Simulation summary

Formula, Space group, Functional, C11 [GPa], C12 [GPa], C13 [GPa], C22 [GPa], C23 [GPa], C33 [GPa]
Y5Bi3, Pnma, r2SCAN+rVV10, 113, 40.9, 33.3, 119, 37.9, 110